| formula | symmetry | system | method | remark | result |
|---|---|---|---|---|---|
| InAs | - | interstitial Al (Al_i), growth conditions giving the lowest defect formation energy | r2SCAN+rVV10 with HSE06 band edges | further charges may be stable | formation energy (charge +3, Fermi level at VBM) 1.01 eV; formation energy (charge +2, Fermi level at VBM) 1.40 eV |
| emplectite (BiCuS2) | - | Cu antisite on the Bi site (CuBi), growth conditions giving the lowest defect formation energy | r2SCAN+rVV10 with HSE06 band edges | further charges may be stable | formation energy (charge 0, Fermi level at VBM) 1.67 eV; formation energy (charge -1, Fermi level at VBM) 1.68 eV; formation energy (charge -2, Fermi level at VBM) 1.87 eV |
| InAlSb2 | R3m | Al on In's site, in the growth that favours it most | r2SCAN+rVV10 with HSE06 band edges | - | formation energy (charge 0, Fermi level at VBM) -0.04 eV |
| CdZnTe2 | I-42d | Te on Zn's site, in the growth that favours it most | r2SCAN+rVV10 with HSE06 band edges | - | formation energy (charge +2, Fermi level at VBM) 1.04 eV; formation energy (charge +1, Fermi level at VBM) 1.18 eV; formation energy (charge 0, Fermi level at VBM) 1.69 eV; formation energy (charge -1, Fermi level at VBM) 3.02 eV; formation energy (charge -2, Fermi level at VBM) 4.43 eV |
| Zn2AlO2N | Cmc21, #36 | Al-site vacancy (VAl), in equilibrium with the host's decomposition products | r2SCAN with HSE06 band edges | further charges may be stable | formation energy (charge +1, Fermi level at VBM) 4.44 eV; formation energy (charge 0, Fermi level at VBM) 6.30 eV; formation energy (charge -1, Fermi level at VBM) 8.01 eV; formation energy (charge -2, Fermi level at VBM) 11.04 eV; formation energy (charge -3, Fermi level at VBM) 14.76 eV |
| Zn5Te4S | Imm2, #44 | Zn-site vacancy (VZn), Wyckoff site 2a, (x, y, z) = (0, 0, 0), atomic chemical potentials minimizing the defect formation energy | r2SCAN+rVV10 with HSE06 band edges | further charges may be stable | formation energy (charge -1, Fermi level at VBM) 1.52 eV; formation energy (charge -2, Fermi level at VBM) 2.19 eV |
| CaGa2O4 | P21/c | Pm on Ca's site, site 4e at 0.46 0.24 0.15, in the growth that favours it most | r2SCAN with HSE06 band edges | further charges may be stable | formation energy (charge +1, Fermi level at VBM) -3.26 eV; formation energy (charge 0, Fermi level at VBM) 1.57 eV |
| Zn3BeSe4 | P-43m, #215 | N substituting for Se (NSe), growth conditions giving the lowest defect formation energy | r2SCAN with HSE06 band edges | - | formation energy (charge +1, Fermi level at VBM) 4.01 eV; formation energy (charge 0, Fermi level at VBM) 3.49 eV; formation energy (charge -1, Fermi level at VBM) 3.64 eV |
| Mg3ZnO4 | Cmmm, #65 | Mg-site vacancy (VMg), Wyckoff site 2a, (x, y, z) = (0, 0, 0), atomic chemical potentials minimizing the defect formation energy | r2SCAN with HSE06 band edges | - | formation energy (charge +2, Fermi level at VBM) 3.38 eV; formation energy (charge -1, Fermi level at VBM) 4.52 eV; formation energy (charge -2, Fermi level at VBM) 6.21 eV |
| chalcopyrite silver aluminum selenide | I-42d, no. 122 | Ho substituting for Ag, under the most favorable growth conditions for the defect | r2SCAN with HSE06 band edges | further charges may be stable | formation energy (charge +2, Fermi level at VBM) -0.45 eV; formation energy (charge 0, Fermi level at VBM) 3.32 eV |
| Ba2Si | Pnma, #62 | B substituting for Si (BSi), growth conditions giving the lowest defect formation energy | r2SCAN with HSE06 band edges | further charges may be stable | formation energy (charge +3, Fermi level at VBM) 1.52 eV; formation energy (charge +2, Fermi level at VBM) 1.48 eV |
| AgAuTeSe3 | P21/m, #11 | Au-site vacancy (VAu), growth conditions giving the lowest defect formation energy | r2SCAN+rVV10 with HSE06 band edges | further charges may be stable | formation energy (charge +1, Fermi level at VBM) 0.95 eV; formation energy (charge -1, Fermi level at VBM) 1.26 eV; formation energy (charge -2, Fermi level at VBM) 2.15 eV |
| Ga8SbAs7 | F-43m, #216 | Tb substituting for Ga (TbGa), 16e site, x = 0.62, y = 0.62, z = 0.62, in the growth limit that most favours the defect | r2SCAN with HSE06 band edges | - | formation energy (charge 0, Fermi level at VBM) 2.07 eV |
| Y5ScN6 | C2/m | N vacancy, site 8j at 0.24 0.34 0.75, in the growth that favours it most | r2SCAN with HSE06 band edges | further charges may be stable; Its formation energy is below zero at every Fermi level, so either the crystal takes up this defect in bulk, or a competing phase that would limit it isn't listed | formation energy (charge +3, Fermi level at VBM) -3.53 eV; formation energy (charge +2, Fermi level at VBM) -3.14 eV |
| Na3SmBr6 | R-3 | interstitial Sm, in the growth that favours it most | r2SCAN+rVV10 with HSE06 band edges | - | formation energy (charge +3, Fermi level at VBM) -9.10 eV; formation energy (charge 0, Fermi level at VBM) 1.90 eV; formation energy (charge -1, Fermi level at VBM) 7.16 eV |
| Ca3HfZr2N6 | C2/m, #12 | Mn substituting for Hf (MnHf), growth conditions giving the lowest defect formation energy | r2SCAN with HSE06 band edges | further charges may be stable | formation energy (charge +3, Fermi level at VBM) 1.82 eV |